DFT results

When Nb₂V₃Si₄ (space group P2₁/c, No. 14) is calculated with DFT-r2SCAN, the Nb 4d partial density of states at the Fermi level per eV per Nb atom is 0.81, the V 3d partial density of states at the Fermi level per eV per V atom is 1.30 and the Si 3p partial density of states at the Fermi level per eV per Si atom is 0.085.

When Ba₃Zr₂O₆ (space group I4/mmm, No. 139) is calculated with DFT-r2SCAN, the Ba 5d partial density of states at the Fermi level per eV per Ba atom is 0.068, the Zr 4d partial density of states at the Fermi level per eV per Zr atom is 0.38 and the O 2p partial density of states at the Fermi level per eV per O atom is 0.011.

When Ac₃Cu₂RuO₉ (space group C2/m, No. 12) is calculated with r²SCAN+U, the Cu 3d partial density of states at the Fermi level per eV per Cu atom is 0.049, the Ac 6d partial density of states at the Fermi level per eV per Ac atom is 0.009, the Ac 5f partial density of states at the Fermi level per eV per Ac atom is 0.003, the Ru 4d partial density of states at the Fermi level per eV per Ru atom is 0.38 and the O 2p partial density of states at the Fermi level per eV per O atom is 0.026.

We ran DFT-r2SCAN on Pd3CuZn4 (space group P4/mmm) and found that its Pd 4d partial density of states at the Fermi level per eV per Pd atom is 0.16, its Cu 3d partial density of states at the Fermi level per eV per Cu atom is 0.069 and its Zn 3d partial density of states at the Fermi level per eV per Zn atom is 0.007.

When LaPd₂Zn₁₀ (space group Fmmm, No. 69) is calculated with DFT-r2SCAN, the La 5d partial density of states at the Fermi level per eV per La atom is 1.48, the La 4f partial density of states at the Fermi level per eV per La atom is 0.11, the Pd 4d partial density of states at the Fermi level per eV per Pd atom is 0.29 and the Zn 3d partial density of states at the Fermi level per eV per Zn atom is 0.010.

We ran DFT-r2SCAN on Mo₂IrPt (space group Pmmm, No. 47) and found that its Mo 4d partial density of states at the Fermi level per eV per Mo atom is 0.87, its Ir 5d partial density of states at the Fermi level per eV per Ir atom is 0.36 and its Pt 5d partial density of states at the Fermi level per eV per Pt atom is 0.34.

When TlCu₆O₈Br (space group Fm-3m, No. 225) is calculated with DFT-r2SCAN, the Tl 6s partial density of states at the Fermi level per eV per Tl atom is 0.00, the Tl 6p partial density of states at the Fermi level per eV per Tl atom is 0.015, the Cu 3d partial density of states at the Fermi level per eV per Cu atom is 0.17, the Br 4p partial density of states at the Fermi level per eV per Br atom is 0.029 and the O 2p partial density of states at the Fermi level per eV per O atom is 0.15.

We ran DFT-r2SCAN on NbRh₅Ga₄ (space group P4/mmm, No. 123) and found that its Nb 4d partial density of states at the Fermi level per eV per Nb atom is 0.85, its Rh 4d partial density of states at the Fermi level per eV per Rh atom is 0.34, its Ga 4s partial density of states at the Fermi level per eV per Ga atom is 0.032 and its Ga 4p partial density of states at the Fermi level per eV per Ga atom is 0.085.

When Li6CuF12 (space group R-3) is calculated with DFT-r2SCAN, the Cu 3d partial density of states at the Fermi level per eV per Cu atom is 0.038 and the F 2p partial density of states at the Fermi level per eV per F atom is 0.92.

When Cu₂ZrSi (space group Cmcm, No. 63) is calculated with DFT-r2SCAN, the Cu 3d partial density of states at the Fermi level per eV per Cu atom is 0.086, the Zr 4d partial density of states at the Fermi level per eV per Zr atom is 0.83 and the Si 3p partial density of states at the Fermi level per eV per Si atom is 0.12.

We ran r²SCAN+rVV10 on Y4SnAsTe2 (space group P2/m) and found that its Te 5p partial density of states at the Fermi level per eV per Te atom is 0.058.

We ran DFT-r2SCAN on La₂PdAu (space group P2₁/m, No. 11) and found that its La 5d partial density of states at the Fermi level per eV per La atom is 1.21, its La 4f partial density of states at the Fermi level per eV per La atom is 0.12, its Pd 4d partial density of states at the Fermi level per eV per Pd atom is 0.11 and its Au 5d partial density of states at the Fermi level per eV per Au atom is 0.054.